We ran r²SCAN on YCu2Al3 in P6/mmm and found that its volume of the unit cell is 98.58 Å³ and its number of formula units Z is 1.
We ran rVV10 on SnGeSSe3 in Cm and found that its volume of the conventional unit cell is 587.3 Å³, its number of formula units Z is 4 and its volume per atom is 24.47 Å³.
When C16H13ClN2S in P-1 is calculated with r2SCAN+rVV10, the cell volume V is 667.3 Å³, the number of formula units Z is 2 and the volume per atom is 10.11 Å³.
We ran LDA on PdCu3 in P6_3/mmc and found that its volume of the conventional unit cell is 94.75 Å³ and its number of atoms in the cell is 8.
We ran r²SCAN on Ba3SrO4 in Pm-3m and found that its cell volume V is 163.0 Å³, its number of formula units Z is 1 and its volume per atom is 20.37 Å³.
We ran LDA on yttrium sulfide in P-3m1 and found that its cell volume V (Z = 1) is 109.1 Å³.
When ScAg2 in I4/mmm is calculated with SevenNet-0 (machine-learned potential), the cell volume V is 115.2 Å³ and the number of atoms in the cell is 6.
When Hf2Zr4FeSn2 in Amm2 is calculated with HSE06, the cell volume V is 379.2 Å³ and the number of formula units Z is 2.
When fcc copper is calculated with PBE, the cell volume V (4 atoms) is 47.37 Å³ and the volume per atom is 11.84 Å³.
We ran PBEsol on CdZn4S3Te2 in R3m and found that its unit cell volume (hexagonal axes) is 709.9 Å³ and its number of formula units Z is 3.
When CdZnAl3GaO8 in P-1 is calculated with MACE-MPA-0 (machine-learned potential), the cell volume is 148.5 Å³, the number of formula units Z is 1 and the volume per atom is 10.61 Å³.
We ran r²SCAN on Fe2Mn5CoAl4 in I4mm and found that its unit cell volume is 316.1 Å³ and its number of formula units Z is 2.
When SnO2 in I-42d is calculated with r2SCAN+rVV10, the conventional cell volume (Z = 4) is 249.7 Å³.
We ran GFN1-xTB (tight binding) on In7P5Sb2 in R3m and found that its conventional cell volume (hexagonal axes, Z = 3) is 1197 Å³.
We ran PET-OMat-S (machine-learned potential) on SnSi2 in Imma and found that its conventional cell volume is 241.9 Å³ and its number of atoms in the cell is 12.
When K2Fe3S4 in Ibam is calculated with r²SCAN, the volume of the conventional unit cell (36 atoms) is 769.7 Å³.
We ran PBE+D3(BJ) on ordered GaTe0.5Se0.5 in P-3m1 and found that its conventional cell volume is 216.9 Å³ and its number of atoms in the cell is 8.
We ran HISS on TlCu3Se2 in C2/m and found that its volume of the unit cell is 485.5 Å³, its number of atoms in the cell is 24 and its volume per atom is 20.23 Å³.
We ran r2SCAN+U on MgNi4O8 in R3m and found that its cell volume (hexagonal axes, 39 atoms) is 397.4 Å³ and its volume per atom is 10.19 Å³.
When CrP2O6 in I4_122 is calculated with PBE, the conventional cell volume is 1052 Å³ and the number of atoms in the cell is 36.
We ran MACE-MPA-0 (machine-learned potential) on Hg3S2Se in P-4m2 and found that its conventional cell volume is 340.6 Å³ and its number of atoms in the cell is 12.
We ran PBEsol on Ru2Co5Ge2Si2 in P3m1 and found that its volume of the conventional unit cell (Z = 1) is 135.6 Å³.
When RbYRuH6 in F-43m is calculated with revTPSS, the conventional cell volume is 408.4 Å³ and the number of atoms in the cell is 36.
We ran PBE+D3(BJ) on magnesium iodide in R-3m and found that its conventional cell volume (hexagonal axes, Z = 3) is 302.6 Å³.
When SrPt4P6 in C2/c is calculated with r2SCAN+rVV10, the volume of the unit cell (44 atoms) is 758.1 Å³ and the volume per atom is 17.23 Å³.
When α-quartz silica is calculated with MACE-MPA-0 (machine-learned potential), the unit cell volume (Z = 3) is 120.4 Å³.
We ran PBEsol on CaMg3 in P6_3/mmc and found that its volume of the conventional unit cell is 210.2 Å³ and its number of formula units Z is 2.
When Mn5TiN4 in P4/mmm is calculated with r²SCAN, the unit cell volume (Z = 1) is 105.7 Å³.
We ran HSE06 on Ca3Ta4O13 in R3m and found that its unit cell volume (hexagonal axes) is 852.6 Å³ and its number of atoms in the cell is 60.
We ran WC on CrFe3 in R-3m and found that its volume of the unit cell (hexagonal axes, 12 atoms) is 132.1 Å³ and its volume per atom is 11.01 Å³.
When LuB2C2 in P4/mbm is calculated with r²SCAN, the cell volume (Z = 2) is 96.80 Å³.
When W3Re in Fm-3m is calculated with PBEsol, the unit cell volume (16 atoms) is 246.6 Å³.